Simulation summary

FrNbBr6 (C2/c) was studied in r²SCAN+rVV10, where its distance between the nearest niobium and bromine atoms equals 2.52 Å and its distance between the nearest francium and bromine atoms equals 3.75 Å.
Y3IrAl3Sn2 (P-62m) was studied in r2SCAN, where its distance between the nearest iridium and aluminum atoms equals 2.67 Å, its distance between the nearest yttrium and iridium atoms equals 2.87 Å and its distance between the nearest aluminum and tin atoms equals 2.92 Å.
Cr2Rh6Ir (C2/m) was studied in r2SCAN, where its distance between the nearest chromium and rhodium atoms equals 2.62 Å, its distance between the nearest chromium and iridium atoms equals 2.65 Å and its Rh–Rh nearest-neighbor distance equals 2.65 Å.
EuPtGa (Pnma) was studied in r2SCAN, where its distance between the nearest platinum and gallium atoms equals 2.65 Å and its distance between the nearest europium and platinum atoms equals 3.01 Å.